At the GGA-PBEsol level, CdZnSSe (P3m1) shows a cell volume V of 93.96 Å³, a number of formula units Z of 1 and a volume per atom of 23.49 Å³.

According to GGA-PBEsol, Ca3AsIBr2 (P4/mmm) has a volume of the unit cell of 211.5 Å³ and a number of atoms in the cell of 7.

At the SevenNet-0+D3(BJ) (machine-learned potential) level, Ba5N4 (Cmce) (remark: doubtful: it relaxed to a cell whose proportions differ from the given one's by over 8%) shows a volume of the unit cell (Z = 4) of 845.9 Å³.

According to r2SCAN+rVV10, K4Ge2Te (Fd-3m) has a cell volume V (112 atoms) of 4610 Å³.

According to r2SCAN+rVV10, Sc2LiCu2 (I4/mmm) has a unit cell volume of 173.1 Å³ and a number of formula units Z of 2.

According to HSE06, BaY2Ag3 (P4/mmm) has a volume of the unit cell of 162.4 Å³ and a number of formula units Z of 1.

At the r²SCAN level, Si5Se6 (C2/m) shows a volume of the unit cell (22 atoms) of 459.7 Å³.

According to MACE-MPA-0 (machine-learned potential), Bi2OS2 (Cmc21) (remark: doubtful: it relaxed to a cell whose proportions differ from the given one's by over 8%) has a unit-cell volume (20 atoms) of 474.9 Å³ and a volume per atom of 23.74 Å³.

At the GGA-PBEsol level, Ta5Ge3 (I4/mcm) shows a unit cell volume (32 atoms) of 519.4 Å³.

According to MACE-MPA-0 (machine-learned potential), Rb3NbTe4 (I-43m) has a cell volume of 712.0 Å³, a number of atoms in the cell of 16 and a volume per atom of 44.50 Å³.

According to GGA-PBEsol, Ti3Ru2Au (P4/mmm) has a unit-cell volume of 90.03 Å³, a number of atoms in the cell of 6 and a volume per atom of 15.00 Å³.

According to PET-MAD-S 1.6 (machine-learned potential), FrRb3Se2 (P-4m2) has a unit cell volume of 272.9 Å³ and a number of formula units Z of 1.

At the r2SCAN+rVV10 level, MgAlInSiO6 (R3) shows a cell volume V (hexagonal axes) of 286.4 Å³, a number of atoms in the cell of 30 and a volume per atom of 9.546 Å³.

According to GGA-PBEsol, CuAu-ordered Ga2PAs has a volume of the unit cell of 85.31 Å³, a number of atoms in the cell of 4 and a volume per atom of 21.33 Å³.

According to GGA-PBE, Eu4O3Br2 (P-3m1) has a conventional cell volume (Z = 1) of 201.1 Å³ and a volume per atom of 22.34 Å³.

At the LDA level, Ga2B3N2P3 (Cm) shows a conventional cell volume of 236.4 Å³ and a number of atoms in the cell of 20.

According to r²SCAN, CrGa (Pm-3m) has a cell volume V (Z = 1) of 29.47 Å³.

According to GGA-PBEsol, FeCo3Pd2 (P3m1) has a volume of the conventional unit cell of 145.4 Å³ and a number of formula units Z of 2.

According to r²SCAN, Na4ScO2F3 (R-3m) has a unit cell volume (hexagonal axes, Z = 3) of 354.6 Å³.

At the HSE06 level, K2ZrF6 (C2/c) shows a unit cell volume (Z = 4) of 532.8 Å³ and a volume per atom of 14.80 Å³.

At the GGA-PBEsol level, CoNiSi2 (Pmn21) shows a cell volume V (Z = 4) of 185.3 Å³.

At the BEEF-vdW level, Li2SO4·H2O (P21) shows a conventional cell volume (Z = 2) of 217.6 Å³.

According to r2SCAN+rVV10, Li2Zn2In3P5 (I-4m2) has a cell volume (24 atoms) of 489.4 Å³ and a volume per atom of 20.39 Å³.

According to r²SCAN, BaBr6 (C2/c) has a unit-cell volume of 1018 Å³, a number of formula units Z of 4 and a volume per atom of 36.34 Å³.